Calculated properties

compound & space group & method & remark & result \\
\hline
Rb2LuScS4 & P-3m1 & r2SCAN+rVV10 & - & cell volume 198.4 Å³; number of formula units Z 1 \\
In2PBi & I-42d & HSE06 & - & cell volume 500.3 Å³; number of atoms in the cell 16; volume per atom 31.27 Å³ \\
Br4ICl3 & Imm2 & r2SCAN+D3(BJ) & - & cell volume (Z = 2) 495.8 Å³; volume per atom 30.99 Å³ \\
Cs2NaAgBr6 & I4/m & r2SCAN+rVV10 & - & cell volume 665.4 Å³; number of formula units Z 2 \\
HfZrSe10 & Amm2 & r2SCAN+D3(BJ) & - & cell volume 626.4 Å³; number of formula units Z 2 \\
CrIr & P4/mmm & r2SCAN & doubtful: a missing or small moment may come from starting with too little spin, or none & cell volume (2 atoms) 25.78 Å³ \\
RbAuTe & Cmcm & r2SCAN+rVV10 & - & cell volume 467.8 Å³; number of atoms in the cell 12 \\
ScRhGa5 & P4/mmm & r2SCAN & - & cell volume (Z = 1) 117.5 Å³ \\